DFT results

* CaCoAuSiGe in #115, 4 + 4 superlattice: PBEsol+DMFT Sommerfeld coefficient γ 24.100 mJ/(mol K²)
* Pt5Ni in Amm2: PBEsol+DMFT Sommerfeld coefficient γ 32.652 mJ/(mol K²)
* Ti2NiAg in P4/mmm, on the lattice of Sc2NiAg: PBEsol+DMFT Sommerfeld coefficient γ 28.168 mJ/(mol K²)
* Sr3Rh4Cu2 in #12: DFT-r2SCAN energy above the convex hull 32 meV per atom, atomisation energy per atom 4.09 eV atom⁻¹, DOS(EF) 0.51 per eV per atom, bare Sommerfeld coefficient 10.80 mJ/(mol K²), density 6.85 g cm⁻³
* EuCoGeN in #129: DFT-r2SCAN energy above the convex hull 0.0 meV per atom, atomisation energy per atom 4.58 eV atom⁻¹, DOS(EF) 0.77 per eV per atom, bare Sommerfeld coefficient 7.24 mJ/(mol K²), density 8.16 g cm⁻³
* amorphous hafnium barium oxide (Hf0.81Ba0.19O1.81): r2SCAN+rVV10 (remark: a learned potential made the glass) vibrational entropy at 300 K 2.68 k_B per atom, zero-point energy 63.1 meV per atom
* Mg3ZrNi8Ga3Ge in #221: a learned potential, quasi-harmonic to first order, at constant pressure, without any electrons' part, on a structure that the potential relaxed and DFT didn't Cp at 300 K (MLIP) 384 J/(mol K)
* zinc-blende GeC in F-43m: DFT-PBEsol mean linear thermal expansivity at 300 K 3.490 ×10⁻⁶ K⁻¹, overall Grueneisen parameter (T = 300 K) 0.843, isobaric heat capacity Cp at T = 300 K 33.08 J/(mol K), entropy at 298.15 K 28.82 J/(mol K)